Formula  Symmetry  Case  Functional  Longest distance from Mo to its first shell of neighbours [Å]  Change in volume [%]
Nb2Mo3Se10  Cm  at 2 GPa  r²SCAN+D3(BJ)  2.547  -3.948